Calculated properties

Ni13Ga2 (P-1, no. 2) by r²SCAN -> net magnetisation per formula unit 6.88 μ_B